Simulation summary

AuCd-type MoPt by HSE12s → unit cell volume (4 atoms) 59.22 Å³
PbFCl-type LaSF by r2SCAN+rVV10 → unit cell volume (6 atoms) 113.2 Å³
TbLa2Mn9Pb6 (P6/mmm) by DFT-PBE → unit cell volume (Z = 1) 401.8 Å³
Ag2ZnCl4 (C2) by DFT-PBEsol → unit cell volume 345.5 Å³, number of atoms in the cell 14